| Crystal | Symmetry | Functional | Result |
|---|---|---|---|
| tetragonal Li2SrSnSe4 | I-42m, tetragonal | r2SCAN meta-GGA | unit-cell volume (16 atoms) 410.7 Å³; volume per atom 25.67 Å³ |
| hcp Cd | - | DFT (PBE) | unit-cell volume (2 atoms) 44.74 Å³ |
| hexagonal Ru2Te | P63/mmc, hexagonal | MS0 | unit-cell volume (Z = 2) 103.9 Å³ |
| orthorhombic Ag5Au2Sn | Pbam, orthorhombic | r2SCAN meta-GGA | unit-cell volume 288.6 Å³; number of atoms in the cell 16 |
| cubic NbWCo4 | F-43m, cubic | HSE06 hybrid DFT | unit-cell volume 309.8 Å³; number of formula units Z 4 |
| monoclinic Al6As4SbP | Cm, monoclinic | DFT (PBE) | unit-cell volume 578.1 Å³; number of atoms in the cell 24; volume per atom 24.09 Å³ |
| orthorhombic KScTi2O6 | Amm2, orthorhombic | r2SCAN meta-GGA | unit-cell volume 236.9 Å³; number of formula units Z 2; volume per atom 11.84 Å³ |
| fcc Al | - | PET-OMAD-S (machine-learned potential) | unit-cell volume 64.72 Å³; number of atoms in the cell 4; volume per atom 16.18 Å³ |